{"formula": "Nb2Mn3Al", "sg": "P4/mmm", "xc": "PBEsol+DMFT", "electronic heat capacity coefficient γ [mJ/(mol K²)]": 54.672}
{"formula": "RhCuAl3", "sg": "I4mm", "xc": "PBEsol+DMFT", "electronic heat capacity coefficient γ [mJ/(mol K²)]": 4.880}
{"formula": "Sc4HfRu", "sg": "P4/mmm", "xc": "PBEsol+DMFT", "electronic heat capacity coefficient γ [mJ/(mol K²)]": 17.334}
{"formula": "Ni9AlSn2", "sg": "P4/mmm", "xc": "PBEsol+DMFT", "electronic heat capacity coefficient γ [mJ/(mol K²)]": 44.12}
{"formula": "Ta2MoCo", "sg": "P4/mmm", "xc": "PBEsol+DMFT", "electronic heat capacity coefficient γ [mJ/(mol K²)]": 10.604}
{"formula": "NbZn2Ga", "sg": "P4/mmm", "xc": "PBEsol+DMFT", "electronic heat capacity coefficient γ [mJ/(mol K²)]": 2.276}
{"formula": "Bi2CuO4", "sg": "I4/mmm", "xc": "PBEsol+DMFT", "electronic heat capacity coefficient γ [mJ/(mol K²)]": 4.795}
{"formula": "Nb4W2CoNi", "sg": "R-3m", "case": "+2% isotropic strain within the (0001) plane", "xc": "PBEsol+DMFT", "remark": "doubtful: differences from other cells or methods may come from unequal k-meshes, smearings or other settings", "electronic heat capacity coefficient γ [mJ/(mol K²)]": 30.184}
{"formula": "Fe3CoB2", "sg": "Fmm2", "xc": "PBEsol+DMFT", "electronic heat capacity coefficient γ [mJ/(mol K²)]": 83.64}
{"formula": "CuCo5Ge3", "sg": "P63/mcm", "xc": "PBEsol+DMFT", "electronic heat capacity coefficient γ [mJ/(mol K²)]": 42.165}
{"formula": "MgRh2Al", "sg": "P4/mmm", "case": "(110) surface, 4.2 Å film", "xc": "PBEsol+DMFT", "electronic heat capacity coefficient γ [mJ/(mol K²)]": 7.456}
{"formula": "La2Rh2SiGeN2", "sg": "Imma", "xc": "PBEsol+DMFT", "electronic heat capacity coefficient γ [mJ/(mol K²)]": 6.104}
{"formula": "Mg2Zr6Co5Ru3", "sg": "Pm", "xc": "PBEsol+DMFT", "electronic heat capacity coefficient γ [mJ/(mol K²)]": 36.18}
{"formula": "Ti6Ru4CuRh", "sg": "I4/mmm", "xc": "PBEsol+DMFT", "electronic heat capacity coefficient γ [mJ/(mol K²)]": 16.86}
{"formula": "Ca2MoO4", "sg": "I4/mmm", "xc": "PBEsol+DMFT", "electronic heat capacity coefficient γ [mJ/(mol K²)]": 10.633}
{"formula": "NbW3S8", "sg": "R-3m", "xc": "PBEsol+DMFT", "electronic heat capacity coefficient γ [mJ/(mol K²)]": 7.03}